monoclinic La2ScZrN4 [P2/m] by r2SCAN, harmonic → upper-to-lower edge frequency ratio of the lowest phonon band gap (r2SCAN, 1 if no gap) 1, zero-point vibrational energy (ZPVE) from the r2SCAN meta-GGA 52.0 meV per atom, r2SCAN vibrational entropy at 298 K 185.6 J/(mol K)
NaRuO3 [R-3c] by PBEsol+DMFT (remark: not the ground state) → linear specific heat coefficient γ 29.625 mJ/(mol K²)
orthorhombic Sr2NiZn3 [Pmm2] by DFT-r2SCAN → E above hull 59 meV per atom, cohesive energy (E_coh) 2.28 eV atom⁻¹, N(EF) 0.56 per eV per atom, unrenormalised electronic heat capacity coefficient 7.92 mJ/(mol K²), crystallographic density Dx 5.00 g cm⁻³
monoclinic Ag2HgGeTe2Se2 [C2] by r2SCAN+rVV10, harmonic → upper-to-lower edge frequency ratio of the lowest phonon band gap (r2SCAN, 1 if no gap) 1.1, zero-point vibrational energy (ZPVE) from the r2SCAN meta-GGA 20.8 meV per atom, r2SCAN vibrational entropy at 298 K 380.0 J/(mol K)
orthorhombic Sr3PdAg2 [Pnma] by DFT-r2SCAN → E above hull 20 meV per atom, cohesive energy (E_coh) 2.92 eV atom⁻¹, N(EF) 0.48 per eV per atom, unrenormalised electronic heat capacity coefficient 6.84 mJ/(mol K²), crystallographic density Dx 5.23 g cm⁻³
tetragonal LiRuPb2O6 [I4/m] by PBEsol+DMFT → linear specific heat coefficient γ 13.95 mJ/(mol K²)
monoclinic RbCePdTe3 [P2_1/m] by r2SCAN+rVV10 → E above hull 125 meV per atom, cohesive energy (E_coh) 3.97 eV atom⁻¹, N(EF) 0.26 per eV per atom, unrenormalised electronic heat capacity coefficient 3.60 mJ/(mol K²), crystallographic density Dx 5.65 g cm⁻³, formation energy with SOC -1.111 eV atom⁻¹
triclinic Ag5Al3 [P1] by DFT-r2SCAN → E above hull 25 meV per atom, cohesive energy (E_coh) 3.17 eV atom⁻¹, N(EF) 0.23 per eV per atom, unrenormalised electronic heat capacity coefficient 4.24 mJ/(mol K²), crystallographic density Dx 7.85 g cm⁻³
BaMn(PO4)2 [C2/m] by r2SCAN+U → heat capacity Cv at 50 K 32 J/(mol K), heat capacity Cv at 100 K 79 J/(mol K), heat capacity Cv at 200 K 151 J/(mol K), heat capacity Cv at 298 K 196 J/(mol K), heat capacity Cv at 600 K 259 J/(mol K), heat capacity Cv at 1000 K 283 J/(mol K)
tetragonal Y2Pt4AlSn3 [P-4m2] by DFT-r2SCAN → E above hull 139 meV per atom, cohesive energy (E_coh) 5.35 eV atom⁻¹, N(EF) 0.50 per eV per atom, unrenormalised electronic heat capacity coefficient 11.7 mJ/(mol K²), crystallographic density Dx 10.68 g cm⁻³, formation energy with SOC -0.893 eV atom⁻¹
FeNi12As3 [P4/mmm] by DFT-r2SCAN → E above hull 59 meV per atom, cohesive energy (E_coh) 4.44 eV atom⁻¹, N(EF) 0.82 per eV per atom, unrenormalised electronic heat capacity coefficient 31.0 mJ/(mol K²), crystallographic density Dx 9.15 g cm⁻³
monoclinic Ba2CoRuO6 [C2/m] by r2SCAN+U → vibrational entropy at 50 K 19 J/(mol K), vibrational entropy at 100 K 64 J/(mol K), vibrational entropy at 200 K 152 J/(mol K), vibrational entropy at 298 K 225 J/(mol K), vibrational entropy at 600 K 379 J/(mol K), vibrational entropy at 1000 K 501 J/(mol K)